Ir$_5$La$_2$B$_2$ [R-3m, #166], 193Ir Mössbauer spectroscopy / r²SCAN / mean isomer shift against Ir metal: 0.31 mm/s
Ir$_4$Zr$_3$Mg [R-3m, #166], 193Ir Mössbauer spectroscopy / r²SCAN / mean isomer shift against Ir metal: 1.20 mm/s
Ir$_7$Mg$_4$As$_6$ [Im-3m, #229], 193Ir Mössbauer spectroscopy / r²SCAN / mean isomer shift against Ir metal: -1.02 mm/s